{"compound": "rock-salt SnSe", "space_group": "Fm-3m", "method": "DFT-PBEsol", "volume of the unit cell [Å³]": 210.3, "number of formula units Z": 4}
{"compound": "Li3CoO4", "space_group": "Cmmm", "method": "DFT (LDA)", "remark": "not the ground state", "conventional cell volume [Å³]": 120.7, "number of formula units Z": 2, "volume per atom [Å³]": 7.546}
{"compound": "LiNaPb₂Br₄Cl₂", "space_group": "P1, triclinic", "method": "PET-OMat-S+D3(BJ) (machine-learned potential)", "unit cell volume [Å³]": 290.5, "number of atoms in the cell": 10}
{"compound": "B2 TaMo", "method": "DFT (LDA)", "unit cell volume [Å³]": 31.88, "number of atoms in the cell": 2}
{"compound": "Sr₂ZrTiO₆", "space_group": "I4/m, tetragonal", "method": "DFT (r2SCAN)", "cell volume [Å³]": 258.0, "number of formula units Z": 2}
{"compound": "InN", "method": "PBE+D3", "conventional cell volume [Å³]": 62.92, "number of formula units Z": 2}
{"compound": "La4Pt4MgIn", "space_group": "P4/m", "method": "DFT (r2SCAN)", "conventional cell volume (Z = 1) [Å³]": 248.4, "volume per atom [Å³]": 24.84}
{"compound": "Ni₂TiSn", "space_group": "Fm3̄m, cubic", "method": "DFT (r2SCAN)", "unit-cell volume (16 atoms) [Å³]": 223.2}
{"compound": "PrFe₂C₂", "space_group": "I4/mmm, tetragonal", "method": "PET-OMat-S (machine-learned potential)", "cell volume (Z = 2) [Å³]": 122.0}
{"compound": "GeSi₃", "space_group": "Cmcm, orthorhombic", "method": "PET-MAD-S 1.6 (machine-learned potential)", "unit-cell volume [Å³]": 331.9, "number of formula units Z": 4}
{"compound": "W₂Al₃", "space_group": "I4/mmm, tetragonal", "method": "DFT (LDA)", "conventional cell volume [Å³]": 149.5, "number of atoms in the cell": 10}
{"compound": "SrPtGa₆", "space_group": "P4/mmm, tetragonal", "method": "DFT-PBEsol", "volume of the conventional unit cell (Z = 1) [Å³]": 152.9}
{"compound": "Mg₂BiNbN₄", "space_group": "I4̄m2, tetragonal", "method": "PET-OMat-S (machine-learned potential)", "unit cell volume (16 atoms) [Å³]": 197.9}
{"compound": "HfZn", "space_group": "Pm3̄m, cubic", "method": "PET-OMat-S (machine-learned potential)", "volume of the conventional unit cell [Å³]": 35.97, "number of formula units Z": 1}
{"compound": "ScAlCO", "space_group": "P6₃mc, hexagonal", "method": "DFT (r2SCAN)", "unit cell volume (8 atoms) [Å³]": 92.64, "volume per atom [Å³]": 11.58}
{"compound": "KSrSb", "space_group": "P4/nmm, tetragonal", "method": "r2SCAN+rVV10", "cell volume V (6 atoms) [Å³]": 259.5}
{"compound": "ZnBe₃Te₄", "space_group": "I4̄2m, tetragonal", "method": "DFT (r2SCAN)", "unit cell volume [Å³]": 384.6, "number of formula units Z": 2, "volume per atom [Å³]": 24.04}
{"compound": "Li2InGaSe4", "space_group": "I-42m", "method": "hybrid DFT (HSE06)", "conventional cell volume [Å³]": 393.3, "number of formula units Z": 2, "volume per atom [Å³]": 24.58}
{"compound": "La3Au4Si4", "space_group": "Pmmn", "method": "DFT (r2SCAN)", "unit cell volume [Å³]": 479.6, "number of formula units Z": 2}
{"compound": "Sn₃Cl₈", "space_group": "P2₁/c, monoclinic", "method": "r2SCAN+rVV10", "unit cell volume [Å³]": 593.9, "number of atoms in the cell": 22, "volume per atom [Å³]": 27.00}
{"compound": "Cu₄In₂Al₂S₆TeSe", "space_group": "P1, triclinic", "method": "hybrid DFT (HSE06)", "unit-cell volume [Å³]": 342.6, "number of formula units Z": 1}
{"compound": "Rb₂Pt(IO₃)₆", "space_group": "R3̄, rhombohedral", "method": "DFT (r2SCAN)", "unit cell volume (hexagonal axes, Z = 3) [Å³]": 1301, "volume per atom [Å³]": 16.06}
{"compound": "Fe₂CoNi", "space_group": "P6̄m2, hexagonal", "method": "EAM (force field)", "cell volume V [Å³]": 45.10, "number of atoms in the cell": 4}
{"compound": "Lu₂Si₂O₇", "space_group": "C2/m, monoclinic", "method": "WC", "volume of the conventional unit cell (Z = 2) [Å³]": 275.2}